Simulation summary

| Formula | Space group | Theory | Result |
|---|---|---|---|
| CF7N | R3m, No. 160 | HSE06 | theoretical smallest valence-to-conduction band separation at the same k-point 9.54 eV |
| Cl6KPdY | P312, No. 149 | HSE06 | theoretical smallest valence-to-conduction band separation at the same k-point 2.77 eV |
| C15H16N2O6 | P21, No. 4 | HSE06 | theoretical smallest valence-to-conduction band separation at the same k-point 4.67 eV; theoretical band gap with SOC 4.65 eV |
| La2LiO6Pd | P21/c, No. 14 | HSE06 | theoretical smallest valence-to-conduction band separation at the same k-point 0.48 eV |